Formula  Symmetry  Case  Method  Atomic volume [A^3/atom]
NaSrNpCl₆  P3̄1c, #163  -  r2SCAN+U  30.6
LaMg₃Ag₄  R3̄m, #166  -  r²SCAN  21.4
C17H14O  P-1  -  r2SCAN+rVV10  9.2
GaNbF₆  R3̄, #148  -  r²SCAN  17.6
SrPd₂GaAl  I4̄m2, #119  -  rSCAN  20.2
Mg₂ZnP₂  P3m1, #156  -  GGA-PBEsol  18.0
Ti₃GeO₇  P2₁/m, #11  -  r²SCAN  11.8
Hf2InP  P63/mmc  -  PET-OMAD-S (machine-learned potential)  20.1
MgC2  P42/mnm  -  PET-OMat-S (machine-learned potential)  12.9
Gd₂SnO₄  C2/c, #15  -  r2SCAN+rVV10  16.0
Sr3Ni4Ir2  C2/m  -  r²SCAN  20.0
ordered Cd₀.₅Zn₀.₅S  I4̄2d, #122  -  r2SCAN+rVV10  22.0
Zr₅Si₁.₅Ir₁.₅  P6₃/mcm, #193  chemically disordered alloy  r²SCAN  19.5
La₆NbO₁₂  R3̄, #148  -  r2SCAN+rVV10  15.9
RbSn₃As₃  Pnma, #62  -  r2SCAN+rVV10  30.0
TiWO5  Pmc21  +0.75% uniaxial strain along [100]  GGA-PBEsol  15.9